First-principles data

At the SevenNet-l3i5+D3(BJ) (machine-learned potential) level, hexagonal La$_2$O$_3$ shows a unit cell volume of 81.06 Å³ and a number of formula units Z of 1.

At the DFT-r2SCAN level, Mg$_2$InN (P6$_3$/mmc, hexagonal) shows a unit cell volume of 135.8 Å³ and a number of atoms in the cell of 8.

At the r2SCAN+rVV10 level, Na$_2$CaCdSb$_2$ (Pmc2$_1$, orthorhombic) shows a unit cell volume (12 atoms) of 329.9 Å³.

According to DFT-r2SCAN, Ba$_2$La$_2$AsP (Imma, orthorhombic) has a unit cell volume of 784.0 Å³ and a number of formula units Z of 4.

According to DFT-PBE, Ba2CuTeO6 (I4/mmm) has a unit cell volume of 290.9 Å³ and a number of atoms in the cell of 20.

According to DFT-PBEsol, NaGa$_4$ (I4/mmm, tetragonal) has a unit cell volume (Z = 2) of 198.5 Å³.

According to DFT-r2SCAN, LaCo2B2 (I4/mmm) has a unit cell volume of 131.7 Å³, a number of atoms in the cell of 10 and a volume per atom of 13.17 Å³.

At the PET-OMat-S (machine-learned potential) level, Ruddlesden-Popper Sr$_2$TiO$_4$ (I4/mmm, tetragonal) shows a unit cell volume of 195.3 Å³ and a number of formula units Z of 2.